| Crystal | Symmetry | System | Theory | Remark | Result |
|---|---|---|---|---|---|
| InGa$_{7}$As$_{8}$ | F$\bar{4}$3m | Sn dopant on an In site (Sn$_\text{In}$), growth conditions most conducive to defect formation | r2SCAN with HSE06 band edges | further charges may be stable | formation energy with Fermi level in mid gap -0.14 eV |
| 1L PtSe$_{2}$ in contact with Ru(11$\bar{2}$0) | - | - | r2SCAN+rVV10 | the sheet didn't stay whole | unrelaxed work of separation 4.382 J/m²; spacing 1.541 Å; work function of the contact 4.453 eV; change of vacuum level on adding the sheet 0.697 eV |
| CaPd$_{2}$Au | P4/mmm | - | r2SCAN | - | nearest neighbours (Ca–Pd) 2.90 Å; nearest neighbours (Pd–Au) 2.90 Å |
| LaY$_{2}$Ag | P4mm | - | r2SCAN | - | nearest neighbours (Y–Ag) 3.10 Å; nearest neighbours (La–Ag) 3.37 Å; nearest neighbours (Y–Y) 3.56 Å |
| MgCoIrSn | F$\bar{4}$3m | (110) in-plane biaxial strain of -3% | PBEsol | - | density of states within about 0.2 eV of the Fermi level 0.440 states/eV per atom; mean Fermi velocity 3.971 10⁵ m/s; spin polarisation near the Fermi level 33.28 %; largest spin moment on one atom 0.313 μB; energy relative to the unstrained cell 27.49 meV/atom; mean in-plane stress, positive in tension -10.71 GPa |
| ε-TiH$_{2}$ | I4/mmm | - | r2SCAN | - | electrons per atom (filled shells, Ti 3d) 3.0; band centre from the Fermi level (filled shells, Ti 3d) -2.84 eV; electrons per atom (filled shells, H 1s) 1.2; band centre from the Fermi level (filled shells, H 1s) -6.54 eV |
| Pd$_{5}$AuAl$_{6}$ | Cmmm | - | r2SCAN | - | interband ε2 (0.5 eV) 18; interband ε2 (0.75 eV) 5.2; interband ε2 (1 eV) 2.4; interband ε2 (1.25 eV) 1.4; interband ε2 (1.5 eV) 1.1; interband ε2 (2 eV) 2.4 |
| CrSbS$_{4}$ | C2/m | - | r2SCAN+rVV10 shifted to the HSE06 gap | - | refractive index at long wavelengths 3.02; electronic permittivity 9.14; refractive index at 589 nm 3.68; birefringence at long wavelengths 0.473; birefringence at 589 nm 1.508; onset of direct absorption at 1 per μm 1.67 eV |
| MgCdSeS | P3m1 | - | the study of doping limits (r2SCAN+rVV10, against HSE06's band edges) | - | n-type doping limit below the conduction-band bottom -0.27 eV; p-type doping limit above the valence-band top -0.33 eV |
| Sr$_{2}$IrBiO$_{6}$ | P$\bar{1}$ | - | PBEsol | not the ground state | longitudinal speed of sound in a polycrystal 4.562 km/s; transverse speed of sound in a polycrystal 1.852 km/s; elastic Debye temperature 258.5 K |
| CaNiRh | Imma | - | r2SCAN | - | field gradient Vzz (Ca) -0.52 ×10²¹ V/m²; field gradient's asymmetry (Ca) 0.91; quadrupole coupling size (Ca) 0.509 MHz; highest NQR line (Ca) 0.099 MHz; field gradient Vzz (Ni) -0.64 ×10²¹ V/m²; field gradient's asymmetry (Ni) 0.82 |
| Mg$_{3}$NiRu$_{2}$Sn$_{3}$ | P$\bar{6}$2m | - | r2SCAN | - | quadrupole coupling size (Ni) 18.4 MHz; highest NQR line (Ni) 9.21 MHz; field gradient Vzz (Ru) 5.77 ×10²¹ V/m²; field gradient's asymmetry (Ru) 0.00; quadrupole coupling size (Ru) 64.2 MHz; highest NQR line (Ru) 19.3 MHz |